Computed values

According to r²SCAN+rVV10, P4/nmm lanthanum oxyfluoride (001) grown on I-42d CuPN2(101) has a work per unit area to separate the interface into two free surfaces of 0.957 J/m2, a minimum distance across the interface d_min of 1.87 Å and a dipole-induced potential shift at the interface of -0.0459 eV.
At the r²SCAN+rVV10 level, Pnma calcium titanate (001) grown on P21/c lanthanum tantalate (100) shows a work per unit area to separate the interface into two free surfaces of 1.32 J/m2, a minimum distance across the interface d_min of 2.27 Å and a dipole-induced potential shift at the interface of -0.0266 eV.
According to r²SCAN+rVV10, Fdd2 Sr3As4(110) on F-43m ZnTe(100) has a work per unit area to separate the interface into two free surfaces of 0.79 J/m2, a minimum distance across the interface d_min of 2.35 Å and a dipole-induced potential shift at the interface of -1.51 eV.
At the r²SCAN+rVV10 level, P-6m2 NbN(10-10) on I4/mmm Ca4As2O(001) (remark: this method failed a lab check: work of separation) shows a work per unit area to separate the interface into two free surfaces of 0.90 J/m2.
At the r²SCAN+rVV10 level, P42/mnm germanium dioxide (110) grown on C2/m gallium oxide (100) shows a work per unit area to separate the interface into two free surfaces of 0.633 J/m2, a minimum distance across the interface d_min of 2.09 Å and a dipole-induced potential shift at the interface of -0.991 eV.
At the r²SCAN+rVV10 level, bilayer InGaS3 (remark: this method failed a lab check: work of separation) shows an energy per unit area required to separate the layers of 0.261 J/m2.
At the r²SCAN+rVV10 level, palladium(001) in contact with Sr-ended strontium zirconate (101) (remark: this method failed a lab check: a work of adhesion's change between two substrates) shows a reversible work per unit area to separate the interface into two free surfaces of 1.28 J/m2, a work of adhesion (capped at twice the metal surface energy) of 1.28 J/m2 and a Young contact angle θ_Y of 113 degrees.
According to r²SCAN+rVV10, R-3m bismuth selenide (0001) grown on F-43m gallium antimonide (111)A has a work per unit area to separate the interface into two free surfaces of 0.65 J/m2, a minimum distance across the interface d_min of 2.43 Å and a dipole-induced potential shift at the interface of 0.88 eV.